Computed values

Pb2(SO4)F2 in C2/c, N atom occupying an O lattice site (N_O), 8f (0.09, 0.36, 0.29)
functional: HSE06
(+/0) level relative to the valence band maximum: 0.67 eV
(+/0) level's depth below the conduction band minimum: 4.39 eV
(0/-) level relative to the valence band maximum: 1.33 eV
(0/-) level's depth below the conduction band minimum: 3.72 eV